Task: estimate the PBE result for InAl$_2$N$_3$ (Imm2, orthorhombic).
Answer: conventional cell volume (12 atoms) 146.4 Å³

Task: estimate the optB88-vdW result for CaZnOS (P6$_3$mc, hexagonal).
Answer: unit cell volume (Z = 2) 139.4 Å³ and volume per atom 17.42 Å³